Simulation summary

| compound | symmetry | case | method | remark | result | measured |
|---|---|---|---|---|---|---|
| Ge₄Se₂Sn₃Te₅ | Cm, monoclinic | aluminum at the tin position (AlSn) (site 2 of 3), 1 of 9 replaced | rMS-RPBEl | doubtful: it includes the strain energy of another functional's geometry | substitution energy 0.3 eV | - |
| BSe | R3̄m, rhombohedral | - | HSE06+D3 | - | formation energy per atom -0.2 eV atom⁻¹ | - |
| CuO₈W₂Y | P1̄, triclinic | - | r2SCAN | - | electron Fröhlich coupling constant 3.33; E_b (electron polaron) 180 meV; polaron-renormalized electron effective mass 3.9 m_e; hole Fröhlich parameter α_h 4.36; polaronic binding energy of a hole 241 meV; h⁺ polaron eff. mass 9.5 m_e | - |
| CoGe₃Lu₈O₂₀ | P1, triclinic | - | r2SCAN | - | bulk modulus B 84 GPa | - |
| PtNi2Al3 | P4/mmm | - | PBEsol | - | formation energy per atom -0.8 eV atom⁻¹ | - |
| PtS₂SeSn | C2/m, monoclinic | (010) in-plane biaxial strain of -1.5% | r²SCAN+rVV10 | - | lowest Γ-point phonon frequency excluding acoustic modes (imaginary reported as negative) 30.72 1/cm | - |
| MnP2S6 | C2 | - | r²SCAN+rVV10 | without LO-TO splitting | highest-frequency Γ mode without LO–TO splitting 590 1/cm | - |
| wurtzite BeTe | P6₃mc, hexagonal | (0001) in-plane biaxial strain of -1.2% | HSE06 | - | theoretical lowest direct band-gap energy E_dir 3.700 eV | unstrained BeTe (F-43m): smallest direct gap = 4.1 eV (298 K) |